{"compound": "CrPd6Au", "space_group": "P4/mmm", "method": "r2SCAN meta-GGA", "largest spin moment within a sphere [μB]": 3.25}
{"compound": "Ti4TaZn5", "space_group": "P4/mmm", "method": "r2SCAN meta-GGA", "largest spin moment within a sphere [μB]": 0.76}
{"compound": "YTiAs", "space_group": "#139", "method": "r2SCAN meta-GGA", "largest spin moment within a sphere [μB]": 1.00}
{"compound": "PbAc2NiO6", "space_group": "#12", "method": "r2SCAN+U", "largest spin moment within a sphere [μB]": 1.67}